Computed values

According to r2SCAN, rhombohedral Mg2MnTi3S8 (No. 166) has an electronic density of states at the Fermi level N(E_F) of 0.33 per eV per atom. According to r2SCAN, Th (Im-3m) has a Th 6d electron count per atom (filled states) of 3.0, a thorium 6d band centre (filled states only, Fermi level at zero) of -1.27 eV, a Th 5f electron count per atom (filled states) of 0.4 and a thorium 5f band centre (filled states only, Fermi level at zero) of -0.76 eV. According to HSE06, MnCo4Ni8 (C2/m) has a density of electronic states g(E) within roughly 0.4 eV on either side of the Fermi level of 0.364 states/eV per atom, an electron spin polarization in an energy window around E_F of -40.41 % and a highest spin moment of any atom of 3.833 Bohr magnetons. According to r²SCAN+rVV10, Y2C(0001) [R-3m] grown on AlF3(0001) [R-3c] has a minimum interfacial distance of 2.27 Å and an interfacial dipole of -1.48 eV. According to PET-MAD-S 1.6 (machine-learned potential), a substitutional Pt impurity at the Nb site in cubic niobium-tin (1/24 substitution) has a substitution energy E_sub of -0.3 eV. At the r2SCAN level, monoclinic Nd3Si2O8Cl (No. 15) (remark: without LO-TO splitting) shows a highest phonon wavenumber at q = 0 (without LO–TO splitting) of 1030 cm-1. At the r²SCAN+U level, monoclinic Ba(VO)2(AsO4)2 (No. 9) (remark: the magnetic order is undecided) shows a largest site-resolved magnetic moment of 0.72 Bohr magnetons, a magnetic polarization J of 0.00 T and an energy gain of the FM state over the most stable alternative spin configuration of -1 meV per magnetic atom. According to r2SCAN, cubic thallium(I) borohydride (No. 216) has a convex hull distance ΔE_hull of 8 meV per atom, a cohesion energy of 3.01 eV per atom, a ρ of 4.66 g/cc and a formation energy per atom including spin-orbit coupling of -0.047 eV per atom. At the r²SCAN+rVV10 level, monoclinic C12H6O2S2 (No. 14) shows a convex hull distance ΔE_hull of 330 meV per atom, a cohesion energy of 5.37 eV per atom and a ρ of 1.70 g/cc. At the r²SCAN with HSE06 band edges level, a Hf-on-Er antisite in orthorhombic Er2HfS5 (No. 62) (remark: 4f levels left out) shows an E(0/+) - E_VBM of 2.01 eV and an E_CBM - E(0/+) of 0.07 eV. According to r2SCAN, La6Mg23Bi (Fm-3m) has an average partial charge on lanthanum by Bader partitioning of 1.05 e, an average partial charge on magnesium by Bader partitioning of -0.20 e and an average partial charge on bismuth by Bader partitioning of -1.63 e. According to r²SCAN+U and HSE06, monoclinic CaCrO(AsO4) (No. 15) has a static ε_r of 11. Experiment gives TeO2 (α, P41212) an optical gap of 3.75 eV. At the HSE06 level, orthorhombic tellurium dioxide (No. 19) shows a computed E_gap of 4.2 eV. At the r2SCAN level, ZrPt6Sn (P4/mmm) shows a density of states at the Fermi energy including spin-orbit interaction of 0.21 per eV per atom. At the derived from DFT (r²SCAN) level, triclinic Cs10Rb2TiPb5Sn3S4 (No. 1) (start: r²SCAN) shows an energy gap E_g of the r²SCAN calculation used as input to G₀W₀ of 0.95 eV. According to r²SCAN+rVV10 with HSE06 band edges, Pm-3m RuAl(100) on Pnnm OsP2(101) (remark: this method failed a lab check: a barrier's change between two metals on one substrate) has an n-type Schottky barrier of 0.587 eV and a p-type Schottky barrier of 0.790 eV. According to r²SCAN+rVV10, Li2S(111) [Fm-3m] grown on BaO2H2(001) [P21/c] has an ideal work of separation of 0.906 J/m2 and a minimum interfacial distance of 1.93 Å. At the r2SCAN level, cubic La6In2C (No. 225) shows a ρ of 6.48 g/cc, an energy relative to competing phases of 4 meV per atom, a cohesion energy of 4.46 eV per atom and an electronic DOS g(E_F) of 0.56 per eV per atom. At the r2SCAN level, beta-ytterbium borate shows a ρ of 6.75 g/cc, an energy relative to competing phases of 35 meV per atom and a cohesion energy of 6.46 eV per atom. According to r²SCAN+U, PdCr2O6 (P42/mnm) has a shear elastic modulus of 98 GPa and a modulus of elasticity in tension of 258 GPa. At the r²SCAN+U+rVV10 level, monoclinic TlTi2Cl6 (No. 12) shows a mean atomic volume of 28 A^3/atom. At the PBEsol level, the (100) surface of ScPd5Ag2 (I4/mmm) (8.0 Å film) shows a density of electronic states g(E) within roughly 0.2 eV on either side of the Fermi level of 0.568 states/eV per atom. According to r²SCAN+rVV10, amorphous Sb26Ge18S56 (remark: a learned potential made the glass) has a mass density of 3.750 g/cc, a modulus of elasticity in tension of 21.2 GPa, a mean number of nearest neighbours of 2.64, an average distance between bonded atoms of 2.413 Å and an energy of formation ΔE_f of -0.206 eV per atom. At the SevenNet-0 (machine-learned potential) level, hexagonal CaPd3Al2 (No. 191) shows an elastic stiffness c44 of 38.93 GPa, a Poisson's ratio (Hill) of 0.339, a longitudinal wave velocity of the polycrystalline aggregate of 4.947 km/s, a S-wave velocity of the polycrystalline material of 2.442 km/s and a Debye characteristic temperature from elastic data of 310.9 K.